{"formula": "DyCu2In", "sg": "Fm-3m", "xc": "DFT-r2SCAN", "interband contribution to ε_2 at 3 eV": 13, "interband contribution to ε_2 at 5 eV": 9.3}
{"formula": "Ge1 S4 Sr2", "sg": "Ama2, no. 40", "xc": "r²SCAN+rVV10 and r²SCAN", "elastic tensor component C11 [GPa]": 64.0, "elastic tensor component C12 [GPa]": 23.2, "elastic tensor component C13 [GPa]": 34.8, "elastic tensor component C22 [GPa]": 58.0, "elastic tensor component C23 [GPa]": 21.2, "elastic tensor component C33 [GPa]": 86.3}
{"formula": "arsenic selenide", "sg": "C2/m, no. 12", "case": "As_{i} center", "xc": "DFT-HSE06", "trap level E_t − E_v (3+/2+) [eV]": 1.00, "trap depth E_c − E_t (3+/2+) [eV]": 0.01, "trap level E_t − E_v (2+/1+) [eV]": 1.01, "trap depth E_c − E_t (2+/1+) [eV]": 0.00}
{"formula": "Fe1 Mg1 O14 P4 V1", "sg": "P1, no. 1", "xc": "r²SCAN+U", "energy above the convex hull [meV per atom]": 27, "crystallographic density D_x [g/cm^3]": 3.06}
{"formula": "ZnGa2Te4", "sg": "I-42m", "xc": "r²SCAN+rVV10", "Zn RMS displacement per axis at 298 K [Å]": 0.125, "Ga RMS displacement per axis at 298 K [Å]": 0.111, "Te RMS displacement per axis at 298 K [Å]": 0.108}
{"formula": "Co6 Nb1 Ti5", "sg": "Cmmm, no. 65", "case": "at 8 gigapascals", "xc": "PBEsol+DMFT", "maximum long-time d-shell magnetic moment in the paramagnetic phase [Bohr magnetons]": 0.510, "maximum equal-time d-shell moment [Bohr magnetons]": 1.762, "effective mass enhancement": 1.676}
{"formula": "full-Heusler Ba2AuSb", "xc": "r²SCAN+rVV10", "total magnetic moment per atom [μ_B/atom]": 0.00}
{"formula": "N2 O7 Pt1", "sg": "P-3, no. 147", "xc": "r²SCAN+rVV10", "formation energy [eV per atom]": -0.29}
{"formula": "LaCm2N3", "sg": "C2/m, no. 12", "xc": "DFT-HSE06", "calculated single-spin-channel band gap [eV]": 1.62}
{"formula": "Ag2 Mg1 S4 Sn1", "sg": "P-42m, no. 111", "case": "holes", "xc": "HSE06 + spin-orbit coupling", "maximum power factor divided by relaxation time at 300 K [×10¹⁰ W/(m K² s)]": 13, "maximum power factor divided by relaxation time at 600 K [×10¹⁰ W/(m K² s)]": 38, "maximum power factor divided by relaxation time at 900 K [×10¹⁰ W/(m K² s)]": 56}
{"formula": "ordered Cd0.5Hg0.5S", "sg": "Pna2_1, no. 33", "case": "(001) in-plane biaxial strain of +0.75%", "xc": "DFT-r2SCAN", "volume [Å³/atom]": 25.9}
{"formula": "Mo2 N4 Na8 O3 S1", "sg": "P1, no. 1", "case": "at 7.5 gigapascals", "xc": "DFT-HSE06", "calculated direct gap E_g,dir [eV]": 3.774}
{"formula": "NiRhIn2", "sg": "P4/mmm", "xc": "DFT-r2SCAN", "3d-projected electron count per Ni site in the occupied bands": 9.0, "band center ε_3d − E_F of occupied Ni states [eV]": -1.76, "4d-projected electron count per Rh site in the occupied bands": 8.5, "band center ε_4d − E_F of occupied Rh states [eV]": -2.46, "5s-projected electron count per In site in the occupied bands": 1.0, "band center ε_5s − E_F of occupied In states [eV]": -6.85}
{"formula": "At2 Hf1 O7", "sg": "Cmcm, no. 63", "xc": "DFT-r2SCAN", "minimum At–O interatomic distance [Å]": 1.96, "minimum Hf–O interatomic distance [Å]": 2.01}
{"formula": "Ca2 Sn1 Te3", "sg": "Immm, no. 71", "xc": "r²SCAN+rVV10 shifted to the HSE06 gap", "calculated blueshift of the absorption onset from the bandgap [eV]": 0.07, "photon energy at which the direct absorption coefficient reaches 10 μm⁻¹ [eV]": 1.64, "ideal PCE at 0.5 μm absorber thickness (direct transitions only) [%]": 28.6}
{"formula": "Bi2Al4O9 (100)/cubic GeTe (110) interface", "xc": "r²SCAN+rVV10 with HSE06 band edges", "valence band offset (film relative to the substrate) [eV]": -2.68, "conduction band offset (film relative to the substrate) [eV]": 0.898}
{"formula": "Ge1 Mn2", "sg": "P6_3/mmc, no. 194", "case": "NSP calculation", "xc": "RPA@PBEsol", "remark": "doubtful: it includes the strain energy of another functional's geometry", "energy relative to the FM-initialized state [meV per Mn atom]": 262.9}
{"formula": "Ru1 Tc1 Y1(112) surface", "sg": "Ima2, no. 46", "xc": "DFT-r2SCAN", "γ_surf [J/m²]": 2.02}
{"formula": "Cu1 In1 Zr1", "sg": "F-43m, no. 216", "xc": "DFT-r2SCAN", "formation energy [eV per atom]": -0.33}
{"formula": "monoclinic zirconium dioxide", "sg": "P2_1/c, no. 14", "case": "N_{O} center, on the 4e position, fractional coordinates 0.43, 0.17, 0.66", "xc": "DFT-HSE06", "remark": "further charges may be stable", "zero-phonon transition energy for electron capture by the q = 0 defect [eV]": 3.20, "structural relaxation energy after a defect of charge 0 captures an electron [eV]": 1.28, "average vibrational quantum for electron capture by a centre of charge 0 [meV]": 54, "HR factor S, lower limit (e⁻ capture, charge state 0)": 23.4, "classical energy barrier to non-radiative electron capture by the defect in charge state 0 [eV]": 0.72, "free-to-bound emission peak (radiative electron capture, initial q = 0) [eV]": 1.92}
{"formula": "Ir1 Sr2 Zn3", "sg": "Fmmm, no. 69", "xc": "DFT-r2SCAN", "Sr 4d contribution to N(E_F) in states per eV per Sr atom": 0.64, "Ir 5d contribution to N(E_F) in states per eV per Ir atom": 0.52, "Zn 3d contribution to N(E_F) in states per eV per Zn atom": 0.010}
{"formula": "Ag2 Br2 Cl3 Cs3", "sg": "I4/mmm, no. 139", "xc": "r²SCAN+rVV10", "valence-band separation E_v1 − E_v2 [eV]": 0.00}
{"formula": "Si2N2O glass", "case": "Co_{Si} center, arithmetic mean over sites", "xc": "DFT-r2SCAN", "remark": "the same calculation in HSE06 failed its lab check in oxides; a learned potential made the glass", "trap level E_t − E_v (1+/0) [eV]": -0.20, "trap level E_t − E_v (0/1-) [eV]": 0.65, "trap level E_t − E_v (1-/2-) [eV]": 1.98, "trap level E_t − E_v (1+/1-) [eV]": 0.22}
{"formula": "K2LiAlH6", "sg": "R-3m", "case": "holes", "xc": "r²SCAN + spin-orbit coupling", "S at carrier concentration 1e+18 cm⁻³ and T = 600 K [μV/K]": 671, "S at carrier concentration 1e+19 cm⁻³ and T = 600 K [μV/K]": 473, "S at carrier concentration 1e+20 cm⁻³ and T = 600 K [μV/K]": 279, "S at carrier concentration 1e+21 cm⁻³ and T = 600 K [μV/K]": 113}
{"formula": "calcite-type aluminum orthoborate", "sg": "R-3c, no. 167", "xc": "DFT-r2SCAN", "Fröhlich α (electrons)": 2.40, "polaronic binding energy of a conduction electron [meV]": 266, "effective mass of the electron polaron [m0]": 1.6, "Fröhlich α (holes)": 3.28, "polaron binding energy for holes [meV]": 367, "m_pol (holes) [m0]": 4.2}
{"formula": "Lu6 S4 Se1", "sg": "C2/m, no. 12", "xc": "r²SCAN, for the best-conducting or the mean polarisation", "remark": "above a zero of ε1 at 0.75 eV that is too damped to count", "first plasmon energy E_p (best-conducting or mean polarisation) [eV]": 18.45}
{"formula": "Cs2RbAg3As2", "sg": "R-3m", "xc": "DFT-r2SCAN", "bulk modulus K [GPa]": 21}
{"formula": "P63/mmc MoSe2(0001) on R-3m Ba3Nb2O8(01-12), fit 3", "xc": "r²SCAN+rVV10 with HSE06 band edges", "valence band offset (film relative to the substrate) [eV]": 1.90, "conduction band offset (film relative to the substrate) [eV]": -2.89}
{"formula": "ordered Rb0.5Li0.5PuSe2", "sg": "Cmcm, no. 63", "xc": "r²SCAN+rVV10", "largest sphere-integrated spin magnetisation [Bohr magnetons]": 4.81}
{"formula": "TaNb3V4O20", "sg": "Pm", "xc": "DFT-r2SCAN", "crystallographic density D_x [g/cm^3]": 3.54, "energy relative to competing phases [meV per atom]": 0, "crystal binding energy relative to isolated atoms [eV per atom]": 6.42}
{"formula": "Ga4 Pd1 Pt1 Y2", "sg": "Amm2, no. 38", "xc": "DFT-r2SCAN", "optical reflectivity R at 450 nm [%]": 47, "optical reflectivity R at 550 nm [%]": 51, "optical reflectivity R at 633 nm [%]": 55, "optical reflectivity R at 650 nm [%]": 55}
{"formula": "MgGeAs2 (110) contacted by Al (100)", "xc": "r²SCAN+rVV10 with HSE06 band edges", "remark": "this method failed a lab check: a barrier's change between two metals on one substrate", "Schottky barrier to the conduction band [eV]": 0.645, "Schottky barrier to the valence band [eV]": 0.868}